Q: What does DFT (PBEsol) give for tetragonal Ni7GaAs2 [No. 139]?
A: The theoretical density is 8.59 g/cc, the energy relative to the most stable decomposition products is 33 meV atom⁻¹ and the electronic density of states at the Fermi level N(EF) is 0.36 per eV per atom.

Q: What does HSE06 hybrid DFT give for rhombohedral Th3ZrC4 [No. 166]?
A: The theoretical density is 9.88 g/cc and the energy relative to the most stable decomposition products is 117 meV atom⁻¹.